Computed values

Ga3Br5 in Cm; r2SCAN+rVV10; unit cell volume: 498.4 Å³; number of atoms in the cell: 16; volume per atom: 31.15 Å³
Fe2PdPt3Ni2 in Pmmm; EAM (force field); unit cell volume: 102.3 Å³; number of atoms in the cell: 8
Ni6CrTa in Pmm2; GGA-PBEsol; cell volume: 90.00 Å³; number of atoms in the cell: 8; volume per atom: 11.25 Å³
CaGeSe2 in P4/mmm; r2SCAN+rVV10; volume of the unit cell (Z = 1): 96.12 Å³
CsNa2As in Fm-3m; HSE; unit cell volume (16 atoms): 461.0 Å³; volume per atom: 28.81 Å³
Pt2Ag3Ti3 in R-3m; r²SCAN; unit cell volume (hexagonal axes, Z = 3): 390.2 Å³
V5Se4 in I4/m; MACE-MPA-0 (machine-learned potential); cell volume: 287.7 Å³; number of formula units Z: 2
tetragonal tungsten silicide in I4/mmm; GGA-PBE; volume of the unit cell: 81.94 Å³; number of atoms in the cell: 6; volume per atom: 13.66 Å³
Os2TaMg in Fm-3m; r²SCAN; conventional cell volume (16 atoms): 244.8 Å³; volume per atom: 15.30 Å³
GaPd5Mg2Si2 in P4/mbm; r²SCAN; unit cell volume: 311.0 Å³; number of formula units Z: 2
Co5Ge in P-3m1; MACE-MPA-0 (machine-learned potential); unit cell volume (6 atoms): 68.34 Å³
FrAuSe in Cmcm; GGA-PBEsol; unit cell volume (Z = 4): 442.5 Å³
Ta2CaSrO6 in Imm2; GGA-PBEsol; volume of the conventional unit cell: 252.6 Å³; number of atoms in the cell: 20
Al3Pd2Y in P6/mmm; r²SCAN; volume of the unit cell: 104.6 Å³; number of formula units Z: 1
RhNi9Ti2 in P4/mmm; r²SCAN; unit-cell volume (Z = 1): 137.4 Å³; volume per atom: 11.45 Å³
MoWCl6Br2 in Imm2; r2SCAN+rVV10; unit-cell volume: 485.2 Å³; number of formula units Z: 2; volume per atom: 24.26 Å³